DFT results

compound & space group & functional & result \\
\hline
barium lanthanum niobium oxide Ba2LaNbO6 & R-3 & PET-OMAD-S (machine-learned potential) & conventional cell volume (hexagonal axes) 483.0 Å³; number of atoms in the cell 30 \\
AlB2-type BaGa2 & - & r2SCAN meta-GGA & unit cell volume (3 atoms) 86.61 Å³ \\